At the r²SCAN+rVV10 with HSE06 band edges level, Se vacancy in Ag2GaAlSe4 (space group I-4) (in the growth that favours it most) shows a formation energy in the +2 charge state with the Fermi level at the valence band maximum of 1.17 eV, a formation energy in the 0 charge state with the Fermi level at the valence band maximum of 1.97 eV, a formation energy in the -1 charge state with the Fermi level at the valence band maximum of 3.44 eV and a formation energy in the -2 charge state with the Fermi level at the valence band maximum of 5.38 eV.